Calculated properties

Formula	Symmetry	System	Functional	Remark	Mean electronic relative permittivity	Long-wavelength refractive index (mean over directions)	experimental value
LuHOSe	P21/m	-	BLYP	-	5.518	2.349	-
PbLaSbO6	P312	+1% isotropic strain within the (11-20) plane	SOGGA11	-	3.966	1.991	-
ordered Sr0.5Ca0.5Mg2PAs	Cm	-	DFT (PBEsol)	-	8.557	2.925	-
ordered MgS0.5Se0.25Te0.25	R3m	-	DFT (PBEsol)	doubtful	4.800	2.191	-
ordered Ca2SiSe0.5S3.5	Pm	-	r2SCAN meta-GGA	-	4.736	2.176	-
Li2PbSnS2Se2	C2	-	DFT (PBEsol)	-	8.675	2.945	-
Y2Ge2O7	C2/m	-	DFT (PBEsol)	-	3.544	1.883	Y2Ge2O7 (P41212): refractive index 1.84
ordered Cs1.5K0.5AuAs0.5P0.5	Pm	+2% (001) biaxial strain, out-of-plane dimension fixed	r2SCAN meta-GGA	doubtful	6.184	2.487	-